Cs2Rb2NaAg3S4 (space group Fmm2) by PET-OMat-S (machine-learned potential) → volume of the unit cell 1359 Å³, number of formula units Z 4, volume per atom 28.32 Å³
Bi2Te3 (bismuth(III) telluride) (space group Pnma) by DFT (PBE) → conventional cell volume 753.8 Å³, number of atoms in the cell 20